Nb2Co2GaP (space group I-42d) was studied in MACE-MPA-0 (machine-learned potential), where its ΔE_f equals -0.38 eV per atom.

Within r²SCAN+U, KNa2LiFe2Ti2Si8O24 (space group Cc) is found to have a ΔE_f of -2.89 eV per atom.

Within r²SCAN, LaSc3Co (space group Pm-3m) is found to have a ΔE_f of -0.07 eV per atom.

Within r²SCAN+U+rVV10, Rb3Ag2NiBr9 (space group P-3m1) is found to have a ΔE_f of -1.07 eV per atom.

Within r²SCAN, SnPd9Ti2 (space group P4/mmm) is found to have a ΔE_f of -0.61 eV per atom.

Within r²SCAN+rVV10, InCd2NaTe4 (space group I-42m) is found to have a ΔE_f of -0.60 eV per atom.

ScAuS2 (space group R-3m) was studied in HSE, where its ΔE_f equals -1.38 eV per atom.

Ti2Pb2BaO7 (space group R32) was studied in r²SCAN, where its ΔE_f equals -2.62 eV per atom.

Within MACE-MPA-0+D3(BJ) (machine-learned potential), Ga2In6Te3Se3S2 (space group Cm) is found to have a ΔE_f of -0.44 eV per atom.

Within r²SCAN, BePb3S3Se (space group Pmmm) is found to have a ΔE_f of -0.43 eV per atom.

MgSc2B6 (space group P6/mmm) was studied in MS-B86bl, where its ΔE_f equals -0.61 eV per atom.

C12H24N2O2 (space group P21/c) was studied in r²SCAN+rVV10, where its ΔE_f equals -0.24 eV per atom.